First-principles data

Compound  Space group  System  Method  Result
Zr6Fe0.75Pt0.25Sb2  P-62m  random alloy  DFT-r2SCAN  average magnitude of the local Fe spin moment (atomic spheres) 1.70 Bohr magnetons
CaV$_{0.5}$Al$_{1.5}$O$_4$  Pnma  randomly substituted solid solution  r2SCAN+U  average magnitude of the local V spin moment (atomic spheres) 1.51 Bohr magnetons
Mg0.625Mn0.375Te  P63mc  random alloy  r2SCAN+rVV10  average magnitude of the local Mn spin moment (atomic spheres) 4.39 Bohr magnetons
Ba$_{0.2}$Ca$_{1.8}$CuO$_3$  Immm  randomly substituted solid solution  DFT-r2SCAN  average magnitude of the local Cu spin moment (atomic spheres) 0.47 Bohr magnetons; average magnitude of the local O spin moment (atomic spheres) 0.05 Bohr magnetons